BaAuBi (space group P63/mmc) by DFT-r2SCAN -> unit-cell volume (Z = 2) 198.3 Å³
iridium monosilicide (space group #14) by r2SCAN+SOC -> unit-cell volume 110.4 Å³, number of atoms in the cell 8, volume per atom 13.80 Å³